Computed values

Mg₂In₂S₅ (No. 164) was studied in r²SCAN+rVV10, where its second-order elastic constant C11 equals 96.6 GPa, its second-order elastic constant C12 equals 39.5 GPa, its second-order elastic constant C13 equals 18.8 GPa, its second-order elastic constant C33 equals 59.7 GPa, its second-order elastic constant C44 equals 12.4 GPa and its second-order elastic constant C14 equals 4.8 GPa.
Within DFT (r2SCAN), La₅AgIn₄ (No. 123) is found to have a second-order elastic constant C11 of 65.5 GPa, a second-order elastic constant C12 of 34.7 GPa, a second-order elastic constant C13 of 47.4 GPa, a second-order elastic constant C33 of 71.5 GPa, a second-order elastic constant C44 of 33.7 GPa and a second-order elastic constant C66 of 35.7 GPa.
Zr2TiAg (P4/mmm) was studied in DFT (r2SCAN), where its second-order elastic constant C11 equals 171 GPa, its second-order elastic constant C12 equals 54.0 GPa, its second-order elastic constant C13 equals 91.3 GPa, its second-order elastic constant C33 equals 148 GPa, its second-order elastic constant C44 equals 67.5 GPa and its second-order elastic constant C66 equals 34.1 GPa.
La₄B₃C₄ (No. 10) was studied in DFT (r2SCAN), where its second-order elastic constant C11 equals 165 GPa, its second-order elastic constant C12 equals 69.2 GPa, its second-order elastic constant C13 equals 52.5 GPa, its second-order elastic constant C22 equals 169 GPa, its second-order elastic constant C23 equals 31.0 GPa and its second-order elastic constant C33 equals 208 GPa.
MnN₂Se₂ (No. 12) was studied in r²SCAN+rVV10, where its second-order elastic constant C11 equals 67.1 GPa, its second-order elastic constant C12 equals 13.2 GPa, its second-order elastic constant C13 equals 5.4 GPa, its second-order elastic constant C22 equals 64.3 GPa, its second-order elastic constant C23 equals 4.5 GPa and its second-order elastic constant C33 equals 14.5 GPa.
Within r²SCAN+U, CaNi₂O₄ (No. 15) is found to have a second-order elastic constant C44 of 61.2 GPa, a second-order elastic constant C55 of 59.3 GPa, a second-order elastic constant C66 of 76.5 GPa, a second-order elastic constant C15 of 8.2 GPa, a second-order elastic constant C25 of 10.1 GPa and a second-order elastic constant C35 of -9.5 GPa.
Within DFT (r2SCAN), Pd₅B₂ (No. 15) is found to have a second-order elastic constant C11 of 263 GPa, a second-order elastic constant C12 of 166 GPa, a second-order elastic constant C13 of 132 GPa, a second-order elastic constant C22 of 274 GPa, a second-order elastic constant C23 of 177 GPa and a second-order elastic constant C33 of 307 GPa.
Within DFT (r2SCAN), Ca₂Ni₂Au (No. 71) is found to have a second-order elastic constant C44 of 26.5 GPa, a second-order elastic constant C55 of 23.1 GPa and a second-order elastic constant C66 of 51.2 GPa.
Within DFT (r2SCAN), Y₄Pt (No. 87) is found to have a second-order elastic constant C11 of 71.3 GPa, a second-order elastic constant C12 of 40.1 GPa, a second-order elastic constant C13 of 36.7 GPa, a second-order elastic constant C33 of 124 GPa, a second-order elastic constant C44 of 30.8 GPa and a second-order elastic constant C66 of 30.3 GPa.
calcium titanium sulfide (CaTiS₃) (No. 1) was studied in DFT (r2SCAN), where its second-order elastic constant C24 equals 3.4 GPa, its second-order elastic constant C25 equals 3.6 GPa, its second-order elastic constant C26 equals 6.6 GPa, its second-order elastic constant C34 equals 0.1 GPa, its second-order elastic constant C35 equals 5.9 GPa and its second-order elastic constant C36 equals 3.6 GPa.
Within DFT (r2SCAN), Ti₃CrGa₂C₂ (No. 156) is found to have a second-order elastic constant C11 of 301 GPa, a second-order elastic constant C12 of 65.8 GPa, a second-order elastic constant C13 of 71.4 GPa, a second-order elastic constant C33 of 288 GPa, a second-order elastic constant C44 of 120 GPa and a second-order elastic constant C14 of 2.7 GPa.
Sr₂As₆O₁₁ (No. 1) was studied in DFT (r2SCAN), where its second-order elastic constant C11 equals 104 GPa, its second-order elastic constant C12 equals 30.2 GPa, its second-order elastic constant C13 equals 24.9 GPa, its second-order elastic constant C22 equals 61.5 GPa, its second-order elastic constant C23 equals 16.5 GPa and its second-order elastic constant C33 equals 47.2 GPa.
Within r²SCAN+U, CoFeF₄ (No. 14) is found to have a second-order elastic constant C11 of 151 GPa, a second-order elastic constant C12 of 102 GPa, a second-order elastic constant C13 of 91.2 GPa, a second-order elastic constant C22 of 127 GPa, a second-order elastic constant C23 of 96.7 GPa and a second-order elastic constant C33 of 175 GPa.
Within DFT (r2SCAN), BaAuGa (No. 187) is found to have a second-order elastic constant C11 of 80.6 GPa, a second-order elastic constant C12 of 47.4 GPa, a second-order elastic constant C13 of 33.3 GPa, a second-order elastic constant C33 of 54.3 GPa and a second-order elastic constant C44 of 17.8 GPa.
Within DFT (r2SCAN), Ba₆Ga₅O (No. 167) is found to have a second-order elastic constant C11 of 55.1 GPa, a second-order elastic constant C12 of 22.0 GPa, a second-order elastic constant C13 of 19.3 GPa, a second-order elastic constant C33 of 60.2 GPa, a second-order elastic constant C44 of 20.1 GPa and a second-order elastic constant C14 of 2.6 GPa.
PCl5 (C2/m) was studied in r²SCAN+rVV10, where its second-order elastic constant C46 equals 3.5 GPa.